Computed values

Formula	Space group	Theory	Result
Y2Ni2Si	C2/m	r²SCAN	cell volume (Z = 2) 177.6 Å³
Pt₃Ni₃Zn₂	Pmmm	GGA-PBEsol	unit cell volume 102.7 Å³; number of formula units Z 1